Calculated properties

When orthorhombic VRe₅B₃ (space group C222, No. 21) is calculated with r2SCAN meta-GGA, the net magnetic moment is 0.00 μB/formula unit.
We ran PBE+U on Ca4Mn6O13 (space group Fmm2) and found that its total spin moment per formula unit is 0.00 μB.
When monoclinic BiNi₂AlO₆ (space group P2₁/c, No. 14) is calculated with r2SCAN+U+rVV10, the total magnetic moment is 2.0 μB per formula unit.
When orthorhombic Na₂PtTe₂ (space group Cmc2₁, No. 36) is calculated with r2SCAN+rVV10, the magnetic moment per formula unit is 0.00 μB.
When LaThN2 (space group Pmmn) is calculated with r2SCAN meta-GGA, the magnetic moment per formula unit is 0.00 μB.
We ran PBEsol+SOC on orthorhombic CdSr₂MnO₅ (space group Immm, No. 71) (remark: not the ground state) and found that its total magnetic moment is 3.00 μB per formula unit.
We ran rev-vdW-DF2 on CaIrSn2 (space group Immm) and found that its magnetic moment is 0.00 μB/formula unit.
We ran r2SCAN+U on Mn2VF6 (space group P42/mnm) and found that its magnetic moment is 0.00 μB per formula unit.